Computed values

Sr2LaBiO6 (R-3) | r2SCAN + SOC | valence-band spin-splitting energy: 0.00 meV | linear-in-k valence-band spin-splitting parameter: 0.00 eV Å | conduction band spin-splitting energy: 0.00 meV | SOC-induced spin-splitting parameter α (conduction band): 0.00 eV Å
AlNbO4 (P2/c) | r2SCAN + SOC | valence-band spin-splitting energy: 0.00 meV | linear-in-k valence-band spin-splitting parameter: 0.00 eV Å | conduction band spin-splitting energy: 0.00 meV | SOC-induced spin-splitting parameter α (conduction band): 0.00 eV Å
AuAlS2 (C2/c) | r2SCAN + SOC | valence-band spin-splitting energy: 0.00 meV | linear-in-k valence-band spin-splitting parameter: 0.00 eV Å | conduction band spin-splitting energy: 0.00 meV | SOC-induced spin-splitting parameter α (conduction band): 0.00 eV Å
Bi2(SO4)3 (P2_1/c) | r2SCAN + SOC | valence-band spin-splitting energy: 0.00 meV | linear-in-k valence-band spin-splitting parameter: 0.00 eV Å | conduction band spin-splitting energy: 0.00 meV | SOC-induced spin-splitting parameter α (conduction band): 0.00 eV Å
Mg3As2 (P42/nmc) | r2SCAN + SOC | valence-band spin-splitting energy: 0.00 meV | linear-in-k valence-band spin-splitting parameter: 0.00 eV Å | conduction band spin-splitting energy: 0.00 meV | SOC-induced spin-splitting parameter α (conduction band): 0.00 eV Å
BaCaP4O12 (P21/c) | r2SCAN + SOC | valence-band spin-splitting energy: 0.00 meV | linear-in-k valence-band spin-splitting parameter: 0.00 eV Å | conduction band spin-splitting energy: 0.00 meV | SOC-induced spin-splitting parameter α (conduction band): 0.00 eV Å
ordered Rb2Ge0.5Si0.5S3 (Cm) | r2SCAN + SOC | valence-band spin-splitting energy: 0.00 meV | conduction band spin-splitting energy: 0.00 meV
Hg2PdF4 (Immm) | r2SCAN + SOC | valence-band spin-splitting energy: 0.00 meV | linear-in-k valence-band spin-splitting parameter: 0.00 eV Å | conduction band spin-splitting energy: 0.00 meV | SOC-induced spin-splitting parameter α (conduction band): 0.00 eV Å